Calculated properties

When MgCo₂O₃ (Cmcm, No. 63) is calculated with r²SCAN+U, the volume of the conventional unit cell (24 atoms) is 229.0 Å³.

We ran r²SCAN on CuGeSb (P2₁3, No. 198) and found that its volume of the conventional unit cell (Z = 4) is 234.7 Å³ and its volume per atom is 19.55 Å³.

When CaSe2 (C2/c) is calculated with LDA, the volume of the conventional unit cell is 288.6 Å³ and the number of atoms in the cell is 12.

We ran SevenNet-0 (machine-learned potential) on LaCoPdSb₂ (P4/nmm, No. 129) and found that its volume of the conventional unit cell is 214.5 Å³ and its number of atoms in the cell is 10.

When CuMgAsSe₄ (I-4, No. 82) is calculated with r²SCAN+rVV10, the volume of the conventional unit cell (Z = 2) is 333.6 Å³.

When GaAlPSb (Cm, No. 8) is calculated with GGA-PBEsol, the volume of the conventional unit cell (16 atoms) is 388.2 Å³.

We ran r²SCAN on Sr₂Bi₂CuTi₃O₁₂ (C2, No. 5) and found that its volume of the conventional unit cell is 496.4 Å³ and its number of formula units Z is 2.

We ran LDA on zinc-blende GaAs and found that its volume of the conventional unit cell (Z = 4) is 179.2 Å³ and its volume per atom is 22.40 Å³.

When Be (P6₃/mmc, No. 194) is calculated with r²SCAN+D3(BJ), the volume of the conventional unit cell is 15.40 Å³ and the number of atoms in the cell is 2.

When Sc₂ZnB₆ (P6/mmm, No. 191) is calculated with r²SCAN, the volume of the conventional unit cell is 87.12 Å³ and the number of atoms in the cell is 9.

We ran r²SCAN on Ca12Be17O29 (F-43m) and found that its volume of the conventional unit cell is 2842 Å³ and its number of formula units Z is 4.

When (SeS₇)₂(I₂) (P-1, No. 2) is calculated with r²SCAN+D4, the volume of the conventional unit cell is 543.1 Å³ and the number of formula units Z is 1.

When BaMn₂P₂ (P-3m1, No. 164) is calculated with GGA-PBEsol, the volume of the conventional unit cell is 92.24 Å³ and the number of formula units Z is 1.

When CaScPt2Ga4 (Amm2) is calculated with r²SCAN, the volume of the conventional unit cell (16 atoms) is 283.8 Å³.

When LaO₂ (C2/m, No. 12) is calculated with r²SCAN, the volume of the conventional unit cell (Z = 4) is 185.5 Å³.

When TaMnP (Pnma, No. 62) is calculated with r²SCAN, the volume of the conventional unit cell is 158.9 Å³ and the number of formula units Z is 4.